Computed values

## TiTaCo5Pt (space group Pmm2)
r2SCAN results
unit cell volume: 96.45 Å³
number of atoms in the cell: 8
volume per atom: 12.06 Å³

## Hf3TaSiGe (space group C2)
r2SCAN results
unit cell volume: 217.1 Å³
number of atoms in the cell: 12

## CoSb3 skutterudite
BEEF-vdW results
unit cell volume: 775.0 Å³
number of formula units Z: 8

## BaCr10S16 (space group P-1)
r2SCAN results
unit cell volume: 512.5 Å³
number of atoms in the cell: 27